## InS3 (space group No. 1)
r2SCAN+D3(BJ) results
unit cell volume: 200.8 Å³
number of atoms in the cell: 8

## ferroelectric NaNO2
r2SCAN+rVV10 results
unit cell volume: 100.8 Å³
number of formula units Z: 2

## NbNi2Zn (space group No. 123)
SCAN results
unit cell volume: 50.95 Å³
number of formula units Z: 1

## ordered KCl0.5Br0.5 (space group No. 123)
GGA-PBE results
unit cell volume (4 atoms): 140.9 Å³
volume per atom: 35.23 Å³

## Sr2IrPtGe6 (space group Amm2)
GGA-PBEsol results
unit cell volume (20 atoms): 400.9 Å³

## SrAl2SnO6 (space group No. 155)
GGA-PBEsol results
unit cell volume (hexagonal axes, Z = 3): 310.5 Å³

## BaLaNO (space group No. 8)
MACE-MPA-0+D3(BJ) (machine-learned potential) results
unit cell volume: 156.0 Å³
number of formula units Z: 2

## Ga8Te3Se3S2 (space group Pm)
PBE+D3 results
unit cell volume: 434.3 Å³
number of formula units Z: 1
volume per atom: 27.14 Å³

## CsKC2N10O4 (space group No. 1)
GGA-PBEsol results
unit cell volume: 279.9 Å³
number of formula units Z: 1

## BeZnPb2N4 (space group No. 82)
r²SCAN results
unit cell volume (16 atoms): 211.6 Å³

## Sc2MnZrO6 (space group No. 146)
PET-OMat-S (machine-learned potential) results
unit cell volume (hexagonal axes, Z = 3): 368.9 Å³

## Y2ScBiS6 (space group No. 12)
SevenNet-0 (machine-learned potential) results
unit cell volume: 455.8 Å³
number of atoms in the cell: 20